Simulation summary

Task: estimate the PBE result for WVO4 in Cmmm.
Answer: net magnetic moment 2.12 μB/formula unit

Q: What does HSE06 give for orthorhombic Rb2PdPo2 in Immm, orthorhombic?
A: The net magnetic moment is 0.00 μB/formula unit.

Q: What does PBE give for Gd3GaS6 in Pnnm?
A: The net magnetic moment is 7.0 μB/formula unit.

Q: What does WC give for Fe4CoPtNi2 in P4/mmm (remark: another spin order may be lower)?
A: The net magnetic moment is 13.18 μB/formula unit.

Task: estimate the r²SCANh result for orthorhombic LiEuPSe4 in Ama2, orthorhombic (remark: in its own antiferromagnetic order).
Answer: net magnetic moment 0.00 μB/formula unit

Task: estimate the LDA result for Sr2AgScO4 in P4/mmm.
Answer: net magnetic moment 0.00 μB/formula unit

Q: What does r²SCAN+U give for rhombohedral Rb2V3MoF12 in R-3m, rhombohedral?
A: The net magnetic moment is 11.00 μB/formula unit.

Q: What does WC give for tetragonal NaMnSb in P4/nmm, tetragonal?
A: The net magnetic moment is 0.00 μB/formula unit.

Q: What does r2SCAN give for tetragonal TaMo6 in I4/mmm, tetragonal?
A: The net magnetic moment is 0.00 μB/formula unit.

Q: What does r2SCAN give for monoclinic RbKAl2Ta2O6F6 in Cm, monoclinic?
A: The net magnetic moment is 0.00 μB/formula unit.

Q: What does r²SCAN+rVV10 give for tetragonal Th2Bi3Te in P4mm, tetragonal?
A: The net magnetic moment is 0.00 μB/formula unit.

Task: estimate the r²SCAN+rVV10 result for Y2AuTe in Cmcm.
Answer: net magnetic moment 0.00 μB/formula unit

Task: estimate the r2SCAN result for rhombohedral tin(II) carbonate in R-3c, rhombohedral.
Answer: net magnetic moment 0.00 μB/formula unit

Task: estimate the r²SCAN+rVV10 result for Tl3CeSb2Se6 in C2/m.
Answer: net magnetic moment 1.00 μB/formula unit

Task: estimate the r²SCAN+D4 result for PH2I2 in C2.
Answer: net magnetic moment 0.00 μB/formula unit

Q: What does r2SCAN give for GaB2 in P6/mmm?
A: The net magnetic moment is 0.00 μB/formula unit.

Q: What does PBEsol give for Li2In3 in P4/mmm?
A: The net magnetic moment is 0.00 μB/formula unit.

Q: What does r2SCAN give for trigonal SrNb in P-3m1, trigonal (remark: the magnetic order is undecided)?
A: The net magnetic moment is 0.0 μB/formula unit.

Task: estimate the r2SCAN result for Ti3SbH in Pm-3m.
Answer: net magnetic moment 0.00 μB/formula unit

Q: What does r²SCAN+U give for triclinic CrTi2V2O8 in P1, triclinic?
A: The net magnetic moment is 1.00 μB/formula unit.

Q: What does r2SCAN give for tetragonal HfTe in P4/nmm, tetragonal?
A: The net magnetic moment is 0.00 μB/formula unit.

Q: What does r²SCAN+rVV10 give for NaCl-type cadmium telluride?
A: The net magnetic moment is 0.00 μB/formula unit.

Q: What does r²SCAN+rVV10 give for Cs3Ag14Cd10 in P-3?
A: The net magnetic moment is 0.00 μB/formula unit.

Q: What does r2SCAN give for orthorhombic LaHg in Cmcm, orthorhombic?
A: The net magnetic moment is 0.37 μB/formula unit.

Q: What does r²SCAN+rVV10 give for hexagonal K2Pt3Sb3 in P63/mcm, hexagonal (remark: the magnetic order is undecided)?
A: The net magnetic moment is 2.02 μB/formula unit.

Task: estimate the PBEsol result for tetragonal LaMnFeSi2 in I-4m2, tetragonal (remark: other calculations of this phase find no net moment).
Answer: net magnetic moment 2.54 μB/formula unit

Q: What does LDA give for hexagonal Mn2STe in P-6m2, hexagonal?
A: The net magnetic moment is 0.00 μB/formula unit.

Task: estimate the r²SCAN+U result for SrCu2O2 in I41/amd.
Answer: net magnetic moment 0.00 μB/formula unit

Q: What does HSEsol give for Ba2SrAg3P3 in P-6m2?
A: The net magnetic moment is 0.00 μB/formula unit.

Task: estimate the r2SCAN result for rhombohedral IrTe in R-3m, rhombohedral.
Answer: net magnetic moment 0.00 μB/formula unit

Task: estimate the r2SCAN result for tetragonal Ca4Mn3RuSi4 in P-4m2, tetragonal.
Answer: net magnetic moment 2.63 μB/formula unit

Q: What does HSE06 give for monoclinic BiTiO3Br in C2/m, monoclinic?
A: The net magnetic moment is 0.00 μB/formula unit.